Simulation summary

According to r²SCAN+D3(BJ), the hafnium tin oxide HfSn2O6 [P-31m, no. 162] has a unit cell volume of 108.0 Å³ and a number of formula units Z of 1. At the PBE level, fluorite-type PtIn2 shows a unit cell volume (12 atoms) of 275.3 Å³ and a volume per atom of 22.94 Å³. At the r2SCAN level, Al1 C1 O1 Sc1 [P6_3mc, no. 186] shows a unit cell volume (8 atoms) of 92.80 Å³. According to HSE06, MgAgInSn intermetallic [P3m1, no. 156] has a unit cell volume of 98.57 Å³ and a number of formula units Z of 1. According to PBEsol, In2GaAlSb3P [P1] has a unit cell volume of 232.3 Å³ and a number of formula units Z of 1. According to HSE06, Ga4 Sb2 Se1 Sn1 [I-42m, no. 121] has a unit cell volume (Z = 2) of 447.4 Å³ and a volume per atom of 27.96 Å³. At the PBEsol level, the lithium zinc oxide Li2ZnO2 [P-3m1, no. 164] shows a unit cell volume (Z = 1) of 43.25 Å³. According to PBE, La2PtAuZn2 intermetallic [Pmc2_1, no. 26] has a unit cell volume of 268.9 Å³ and a number of formula units Z of 2.